With r2SCAN+rVV10, we obtain for β-Al2TiO5 (Cmcm) a volume of the unit cell (Z = 4) of 322.9 Å³.
With MACE-MPA-0 (machine-learned potential), we obtain for Nb2W (Fmmm) a volume of the unit cell of 209.2 Å³, a number of atoms in the cell of 12 and a volume per atom of 17.43 Å³.
Calculations on AlGa2CuIr2Ti3 (Amm2, No. 38) with r2SCAN+SOC yield a volume of the unit cell (Z = 2) of 265.3 Å³.
With HSE, we obtain for Zn2Sb3I (C2/c, No. 15) a volume of the unit cell (24 atoms) of 722.4 Å³.